Simulation summary

| crystal | symmetry | method | result |
|---|---|---|---|
| In<sub>2</sub>Ga<sub>3</sub>Sb<sub>3</sub>As<sub>2</sub> | R3m | rev-vdW-DF2 | unit cell volume (hexagonal axes, 30 atoms) 902.7 Å³ |
| K15In7Ir8O30 | Cm | r²SCAN | volume of the unit cell (Z = 2) 1654 Å³; volume per atom 13.78 Å³ |
| K3Sr16Sm5As2S22 | Cm | r²SCAN+rVV10 | cell volume V (Z = 2) 2592 Å³ |
| Zr<sub>2</sub>ZnAl<sub>3</sub> | R-3m | r²SCAN | volume of the conventional unit cell (hexagonal axes) 310.9 Å³; number of formula units Z 3; volume per atom 17.27 Å³ |
| NaMg<sub>2</sub>InSe<sub>4</sub> | I-42m | vdW-DF3-opt2 | unit cell volume (Z = 2) 454.4 Å³ |
| Ge5C3 | Cm | GGA-PBEsol | unit cell volume (16 atoms) 229.1 Å³; volume per atom 14.32 Å³ |
| PbSi<sub>5</sub>C<sub>3</sub>Ge<sub>3</sub> | P3m1 | MACE-MPA-0 (machine-learned potential) | cell volume V (12 atoms) 205.0 Å³ |
| Al<sub>20</sub>Si<sub>4</sub>P<sub>15</sub> | Pmma | r²SCAN | unit cell volume 1576 Å³; number of formula units Z 2 |
| V<sub>2</sub>Cr<sub>2</sub>O<sub>5</sub>F<sub>7</sub> | C2 | PBE+U | unit-cell volume 409.0 Å³; number of formula units Z 2 |
| NaTlZn2P2 | P-3m1 | GGA-PBEsol | conventional cell volume 128.2 Å³; number of formula units Z 1; volume per atom 21.37 Å³ |
| HoMn<sub>2</sub>CSb | Cmcm | GGA-PBE | conventional cell volume 324.0 Å³; number of atoms in the cell 20 |
| BiSbSTe<sub>2</sub> | Cm | GGA-PBEsol | conventional cell volume 590.4 Å³; number of atoms in the cell 20 |
| MgBeSiO<sub>4</sub> | Pc | r²SCAN | volume of the unit cell (Z = 2) 145.0 Å³ |
| CeNiAlSn<sub>3</sub> | Cmcm | r²SCAN | cell volume 522.1 Å³; number of formula units Z 4; volume per atom 21.75 Å³ |
| HfZr2Se6 | C2/m | SevenNet-l3i5+D3(BJ) (machine-learned potential) | unit cell volume 443.9 Å³; number of formula units Z 2; volume per atom 24.66 Å³ |
| Ca<sub>6</sub>SeS<sub>5</sub> | P-62m | GGA-PBEsol | unit cell volume 278.0 Å³; number of formula units Z 1; volume per atom 23.16 Å³ |
| NbTe<sub>3</sub> | Cmcm | vdW-DF3-opt2 | conventional cell volume 420.0 Å³; number of atoms in the cell 16 |
| TaMoS<sub>3</sub>Se | P3m1 | PBE+D3(BJ) | conventional cell volume (Z = 1) 112.0 Å³ |
| ordered Al<sub>2</sub>Te<sub>0.5</sub>S<sub>2.5</sub> | Imm2 | GGA-PBEsol | volume of the conventional unit cell 484.5 Å³; number of atoms in the cell 20; volume per atom 24.23 Å³ |
| Nb<sub>2</sub>SbO<sub>7</sub>F | Cmmm | SevenNet-0+D3(BJ) (machine-learned potential) | unit cell volume 273.8 Å³; number of formula units Z 2 |
| Cd<sub>3</sub>Ag | Cmmm | HISS | volume of the unit cell 161.1 Å³; number of formula units Z 2 |
| ordered SnSe<sub>0.75</sub>S<sub>1.25</sub> | Cm | PET-OMAD-S+D3(BJ) (machine-learned potential) | volume of the unit cell 528.7 Å³; number of atoms in the cell 24 |
| Cs<sub>2</sub>Sr<sub>2</sub>(CO<sub>3</sub>)<sub>3</sub> | I2<sub>1</sub>3 | GGA-PBEsol | unit-cell volume 997.8 Å³; number of atoms in the cell 64 |
| La<sub>2</sub>PtCu<sub>3</sub> | Pmm2 | HSE | volume of the unit cell 129.3 Å³; number of formula units Z 1 |
| SmCoSb<sub>2</sub> | P4/nmm | r²SCAN | unit cell volume (Z = 2) 191.5 Å³ |
| Ba<sub>2</sub>LaCu<sub>2</sub>AuO<sub>7</sub> | Pmmm | r²SCAN | unit cell volume (13 atoms) 187.1 Å³; volume per atom 14.39 Å³ |
| KNaSe | F-43m | DFT-LDA | unit-cell volume 360.8 Å³; number of formula units Z 4 |
| SnCaN2 | R-3m, rhombohedral | SevenNet-0 (machine-learned potential) | volume of the conventional unit cell (hexagonal axes, Z = 3) 160.4 Å³ |
| Li3FeN2 | Ibam | HSE | cell volume 223.7 Å³; number of formula units Z 4 |
| epsilon-ZrH<sub>2</sub> | I4/mmm | GGA-PBE | unit cell volume (6 atoms) 55.66 Å³ |
| HfSi<sub>3</sub>C<sub>4</sub> | P3m1 | PET-OMat-S (machine-learned potential) | unit cell volume (Z = 1) 95.01 Å³; volume per atom 11.88 Å³ |
| Fe<sub>2</sub>VSn | Fm-3m | optB88-vdW | unit cell volume 216.2 Å³; number of atoms in the cell 16 |